r2SCAN meta-GGA run on Y2ScRu3 (Cmmm) finished: energy above hull = 49 meV/atom, cohesive energy = 5.55 eV/atom, states at Fermi level = 0.68 per eV per atom, unenhanced Sommerfeld coefficient = 9.66 mJ/(mol K²), density = 7.90 g/cm³
r2SCAN meta-GGA run on TiNi5Zn4 (P4/mmm) finished: energy above hull = 42 meV/atom, cohesive energy = 3.66 eV/atom, states at Fermi level = 0.45 per eV per atom, unenhanced Sommerfeld coefficient = 10.7 mJ/(mol K²), density = 8.42 g/cm³
r2SCAN meta-GGA run on CaYbAgSi3 (Fmmm) finished: energy above hull = 0.0 meV/atom, cohesive energy = 4.05 eV/atom, states at Fermi level = 0.35 per eV per atom, unenhanced Sommerfeld coefficient = 4.98 mJ/(mol K²), density = 5.41 g/cm³, formation energy with spin-orbit coupling = -0.556 eV/atom
r2SCAN meta-GGA run on CdBeSe2 (Pmc2_1) finished: isochoric heat capacity (50 K) = 30.0 J/(mol K), isochoric heat capacity (100 K) = 56.4 J/(mol K), isochoric heat capacity (200 K) = 80.0 J/(mol K), isochoric heat capacity (298 K) = 89.2 J/(mol K), isochoric heat capacity (600 K) = 96.8 J/(mol K), isochoric heat capacity (1000 K) = 98.8 J/(mol K)
r2SCAN meta-GGA run on YIr2Al9 (I4_1/amd) finished: energy above hull = 78 meV/atom, cohesive energy = 4.82 eV/atom, states at Fermi level = 0.35 per eV per atom, unenhanced Sommerfeld coefficient = 10.0 mJ/(mol K²), density = 6.07 g/cm³, formation energy with spin-orbit coupling = -0.591 eV/atom
r2SCAN meta-GGA run on olivine NaYGeO4 finished: vibrational entropy (50 K) = 7.7 J/(mol K), vibrational entropy (100 K) = 34.3 J/(mol K), vibrational entropy (200 K) = 93.1 J/(mol K), vibrational entropy (298 K) = 142.1 J/(mol K), vibrational entropy (600 K) = 247.1 J/(mol K), vibrational entropy (1000 K) = 332.5 J/(mol K)
r²SCAN+rVV10 run on La3Se4 (I-43d) finished: energy above hull = 6 meV/atom, cohesive energy = 5.68 eV/atom, states at Fermi level = 0.94 per eV per atom, unenhanced Sommerfeld coefficient = 15.47 mJ/(mol K²), density = 6.55 g/cm³
r2SCAN meta-GGA run on MgAgSn (F-43m) finished: energy above hull = 0.0 meV/atom, cohesive energy = 2.77 eV/atom, states at Fermi level = 0.34 per eV per atom, unenhanced Sommerfeld coefficient = 2.43 mJ/(mol K²), density = 6.13 g/cm³, formation energy with spin-orbit coupling = -0.155 eV/atom
r2SCAN meta-GGA run on Ni2AgIn2 (P4/mbm) finished: energy above hull = 105 meV/atom, cohesive energy = 3.47 eV/atom, states at Fermi level = 0.44 per eV per atom, unenhanced Sommerfeld coefficient = 5.20 mJ/(mol K²), density = 9.46 g/cm³
PBEsol+DMFT run on Sr8RuPt3 (Pm-3m) finished: electronic heat capacity coefficient γ = 23.52 mJ/(mol K²)
r2SCAN meta-GGA run on TbIr2Ge2 (P4/nmm) finished: isochoric heat capacity (50 K) = 47.0 J/(mol K), isochoric heat capacity (100 K) = 86.0 J/(mol K), isochoric heat capacity (200 K) = 112.0 J/(mol K), isochoric heat capacity (298 K) = 118.5 J/(mol K), isochoric heat capacity (600 K) = 123.0 J/(mol K), isochoric heat capacity (1000 K) = 124.0 J/(mol K)
r2SCAN meta-GGA run on Cu6FeSnS8 (F-43m) finished: energy above hull = 12 meV/atom, cohesive energy = 3.85 eV/atom, states at Fermi level = 0.56 per eV per atom, unenhanced Sommerfeld coefficient = 21.0 mJ/(mol K²), density = 4.57 g/cm³, formation energy with spin-orbit coupling = -0.414 eV/atom
r2SCAN meta-GGA run on ScNiIrGa (I-4m2) finished: energy above hull = 64 meV/atom, cohesive energy = 5.36 eV/atom, states at Fermi level = 0.31 per eV per atom, unenhanced Sommerfeld coefficient = 2.92 mJ/(mol K²), density = 10.53 g/cm³, formation energy with spin-orbit coupling = -0.690 eV/atom
r2SCAN meta-GGA run on La6RuSn2 (P-62m) finished: energy above hull = 58 meV/atom, cohesive energy = 4.62 eV/atom, states at Fermi level = 1.11 per eV per atom, unenhanced Sommerfeld coefficient = 23.49 mJ/(mol K²), density = 6.89 g/cm³, formation energy with spin-orbit coupling = -0.578 eV/atom
r2SCAN meta-GGA run on CsDyMo2O8 (P2/c) finished: isochoric heat capacity (50 K) = 62 J/(mol K), isochoric heat capacity (100 K) = 122 J/(mol K), isochoric heat capacity (200 K) = 191 J/(mol K), isochoric heat capacity (298 K) = 228 J/(mol K), isochoric heat capacity (600 K) = 274 J/(mol K), isochoric heat capacity (1000 K) = 289 J/(mol K)
r2SCAN meta-GGA run on TiPtCuGa (F-43m) finished: energy above hull = 48 meV/atom, cohesive energy = 4.91 eV/atom, states at Fermi level = 0.30 per eV per atom, unenhanced Sommerfeld coefficient = 2.84 mJ/(mol K²), density = 10.94 g/cm³, formation energy with spin-orbit coupling = -0.628 eV/atom
r2SCAN meta-GGA run on Sr2Fe2Si2C (C2/m) finished: energy above hull = 106 meV/atom, cohesive energy = 4.49 eV/atom, states at Fermi level = 0.52 per eV per atom, unenhanced Sommerfeld coefficient = 8.54 mJ/(mol K²), density = 4.48 g/cm³
r2SCAN meta-GGA run on LiUNbO6 (P21/c) finished: isochoric heat capacity (50 K) = 27.9 J/(mol K), isochoric heat capacity (100 K) = 76.5 J/(mol K), isochoric heat capacity (200 K) = 140.4 J/(mol K), isochoric heat capacity (298 K) = 172.8 J/(mol K), isochoric heat capacity (600 K) = 207.0 J/(mol K), isochoric heat capacity (1000 K) = 217.8 J/(mol K)
r²SCAN+rVV10 run on CaPb2As2 (R-3m) finished: energy above hull = 0.0 meV/atom, cohesive energy = 3.56 eV/atom, states at Fermi level = 0.018 per eV per atom, unenhanced Sommerfeld coefficient = 0.20 mJ/(mol K²), density = 7.06 g/cm³, formation energy with spin-orbit coupling = -0.613 eV/atom
r2SCAN meta-GGA run on amorphous B10Co18Fe72 (remark: a learned potential made the glass) finished: vibrational entropy at 300 K = 3.28 k_B per atom, zero-point energy = 42.7 meV/atom
r2SCAN meta-GGA run on HfFe6Sn6 (P6/mmm) finished: energy above hull = 65 meV/atom, cohesive energy = 4.14 eV/atom, states at Fermi level = 0.25 per eV per atom, unenhanced Sommerfeld coefficient = 7.5 mJ/(mol K²), density = 9.19 g/cm³, formation energy with spin-orbit coupling = 0.005 eV/atom
r2SCAN meta-GGA run on Y2Rh9B6 (P6/mmm) finished: energy above hull = 0.0 meV/atom, cohesive energy = 6.25 eV/atom, states at Fermi level = 0.18 per eV per atom, unenhanced Sommerfeld coefficient = 7.1 mJ/(mol K²), density = 8.48 g/cm³
r2SCAN meta-GGA run on LaPtCu4 (F-43m) finished: energy above hull = 112 meV/atom, cohesive energy = 4.51 eV/atom, states at Fermi level = 0.60 per eV per atom, unenhanced Sommerfeld coefficient = 8.46 mJ/(mol K²), density = 10.64 g/cm³, formation energy with spin-orbit coupling = -0.300 eV/atom
r²SCAN+U run on MgTiW(PO4)3 (Cc) finished: vibrational entropy (50 K) = 18 J/(mol K), vibrational entropy (100 K) = 70 J/(mol K), vibrational entropy (200 K) = 187 J/(mol K), vibrational entropy (298 K) = 292 J/(mol K), vibrational entropy (600 K) = 533 J/(mol K), vibrational entropy (1000 K) = 742 J/(mol K)